hexagonal Mg-Zr-Ni compound Mg14ZrNi in P-6m2, no. 187
functional: r2SCAN
⟨V_Bader⟩(Mg): 15.4 Å³
⟨V_Bader⟩(Zr): 79.7 Å³
⟨V_Bader⟩(Ni): 44.9 Å³

triclinic SrCdAs2O7 in P-1, no. 2
functional: r2SCAN
⟨V_Bader⟩(Sr): 17.0 Å³
⟨V_Bader⟩(Cd): 14.4 Å³
⟨V_Bader⟩(As): 7.6 Å³
⟨V_Bader⟩(O): 14.8 Å³

orthorhombic V-Ir compound VIr in Cmmm, no. 65
functional: r2SCAN
⟨V_Bader⟩(V): 9.1 Å³
⟨V_Bader⟩(Ir): 18.4 Å³

C12H16Cl6N2O3 in P2/c
functional: r2SCAN+rVV10
⟨V_Bader⟩(C): 10.5 Å³
⟨V_Bader⟩(H): 3.2 Å³
⟨V_Bader⟩(O): 20.1 Å³
⟨V_Bader⟩(N): 13.1 Å³
⟨V_Bader⟩(Cl): 32.4 Å³

ScTiTaO6 in P42nm
functional: r2SCAN
⟨V_Bader⟩(Sc): 8.3 Å³
⟨V_Bader⟩(Ti): 6.9 Å³
⟨V_Bader⟩(Ta): 9.0 Å³
⟨V_Bader⟩(O): 13.0 Å³

monoclinic Zr-Ir-Zn compound ZrIrZn11 in C2/m, no. 12
functional: r2SCAN
⟨V_Bader⟩(Zr): 16.2 Å³
⟨V_Bader⟩(Ir): 20.4 Å³
⟨V_Bader⟩(Zn): 14.0 Å³

hexagonal Er-Re compound ErRe2 in P63/mmc, no. 194
functional: r2SCAN
⟨V_Bader⟩(Er): 14.3 Å³
⟨V_Bader⟩(Re): 20.2 Å³

Sn6Te3Se2S in C2/m
functional: r2SCAN+rVV10
⟨V_Bader⟩(Sn): 24.4 Å³
⟨V_Bader⟩(Te): 36.7 Å³
⟨V_Bader⟩(Se): 30.1 Å³
⟨V_Bader⟩(S): 27.4 Å³

monoclinic K3Eu(PO4)2 in P21/m, no. 11
functional: r2SCAN
⟨V_Bader⟩(K): 18.1 Å³
⟨V_Bader⟩(Eu): 15.0 Å³
⟨V_Bader⟩(P): 2.8 Å³
⟨V_Bader⟩(O): 15.5 Å³

FrScCr2O8 in P-3
functional: r2SCAN+U
⟨V_Bader⟩(Fr): 39.3 Å³
⟨V_Bader⟩(Sc): 8.4 Å³
⟨V_Bader⟩(Cr): 7.3 Å³
⟨V_Bader⟩(O): 17.9 Å³

tetragonal calcium cobalt arsenide CaCoAs in P4/nmm, no. 129
functional: r2SCAN
⟨V_Bader⟩(Ca): 14.3 Å³
⟨V_Bader⟩(Co): 13.5 Å³
⟨V_Bader⟩(As): 29.1 Å³

tetragonal Ca-Cu-In compound CaCuIn5 in P4/mmm, no. 123
functional: r2SCAN
⟨V_Bader⟩(Ca): 14.2 Å³
⟨V_Bader⟩(Cu): 16.9 Å³
⟨V_Bader⟩(In): 26.8 Å³

CoGa2Se4 in I-4
functional: r2SCAN
⟨V_Bader⟩(Co): 14.4 Å³
⟨V_Bader⟩(Ga): 14.7 Å³
⟨V_Bader⟩(Se): 30.9 Å³

FeCo5 in Cmmm
functional: r2SCAN
⟨V_Bader⟩(Fe): 10.7 Å³
⟨V_Bader⟩(Co): 11.0 Å³

KNa2Tl3Br6 in C2/m
functional: r2SCAN+rVV10
⟨V_Bader⟩(K): 20.8 Å³
⟨V_Bader⟩(Na): 10.0 Å³
⟨V_Bader⟩(Tl): 32.7 Å³
⟨V_Bader⟩(Br): 41.3 Å³

monoclinic tantalum vanadium germanide TaVGe4 in C2/m, no. 12
functional: r2SCAN
⟨V_Bader⟩(Ta): 14.7 Å³
⟨V_Bader⟩(V): 10.8 Å³
⟨V_Bader⟩(Ge): 16.6 Å³